DFT results

crystal, space group, functional, remark, result
HgV4O8, "I4/m, no. 87", r2SCAN, -, cell volume V 292.2 Å³; number of atoms in the cell 26
BaTiS4, "C2/c, no. 15", r2SCAN, -, unit cell volume (Z = 4) 671.8 Å³
MoCo3Si2, "P4/mmm, no. 123", PBEsol, -, unit cell volume (Z = 1) 66.33 Å³; volume per atom 11.06 Å³
Hf3ZrN4, "Pm-3m, no. 221", PBEsol, -, volume of the unit cell 91.99 Å³; number of formula units Z 1
(NO2)BiF6, "Cmmm, no. 65", r2SCAN+rVV10, -, unit cell volume 271.4 Å³; number of formula units Z 2; volume per atom 13.57 Å³
RuNiCuGa, "F-43m, no. 216", optB88-vdW, -, unit cell volume 205.1 Å³; number of atoms in the cell 16
RbNa2Bi, "Pmmn, no. 59", PBEsol, -, cell volume V (Z = 2) 300.3 Å³
Pb2Zn2STe3, "R3m, no. 160", LDA, -, cell volume (hexagonal axes) 750.1 Å³; number of formula units Z 3
PbSnO3, R-3, HSE06, doubtful: it relaxed to a cell whose proportions differ from the given one's by over 8%, cell volume V (hexagonal axes) 561.1 Å³; number of atoms in the cell 30
Ta3Ni4, "I4/mmm, no. 139", PBEsol, -, unit cell volume 189.2 Å³; number of formula units Z 2
PtPdSi2, "Pmn21, no. 31", PBE, -, unit-cell volume 121.7 Å³; number of formula units Z 2
BaSrTl2I6, "R3, no. 146", SCAN, -, cell volume V (hexagonal axes) 1490 Å³; number of formula units Z 3
Al4GaN3As2, "P1, no. 1", PET-OMat-S+D3(BJ) (machine-learned potential), -, volume of the unit cell (Z = 1) 144.9 Å³
BaCaAg4S4, "C2/m, no. 12", PET-OMAD-S+D3(BJ) (machine-learned potential), -, cell volume V 411.2 Å³; number of formula units Z 2; volume per atom 20.56 Å³
Si2CGe, "P-4m2, no. 115", PET-OMat-S (machine-learned potential), -, conventional cell volume (Z = 2) 122.4 Å³; volume per atom 15.30 Å³
O1-CoO2, P-3m1, PBE+D3(BJ), -, unit cell volume 29.79 Å³; number of atoms in the cell 3
Ge3Sb2Se2Te4, R3m, r2SCAN+rVV10, -, "cell volume V (hexagonal axes, 33 atoms) 919.5 Å³; volume per atom 27.86 Å³"
AgCo2Al3, "P4/mmm, no. 123", MS-B86bl, -, volume of the conventional unit cell (Z = 1) 77.89 Å³
RbNiPu2Se4, Cmcm, r2SCAN+rVV10, -, unit cell volume 855.4 Å³; number of formula units Z 4
TaGe, "Fdd2, no. 43", LDA, -, unit-cell volume 274.9 Å³; number of formula units Z 8; volume per atom 17.18 Å³
MgMoO3, "P-1, no. 2", r2SCAN, -, conventional cell volume (10 atoms) 105.8 Å³
Sn5Ge3, "P-43m, no. 215", MACE-MPA-0 (machine-learned potential), -, cell volume 243.4 Å³; number of formula units Z 1; volume per atom 30.43 Å³
Y23Ir20, "R-3m, no. 166", r2SCAN, -, "cell volume V (hexagonal axes, Z = 3) 2728 Å³"
Ag4CuF5, "I4/m, no. 87", r2SCAN, -, unit-cell volume 281.2 Å³; number of formula units Z 2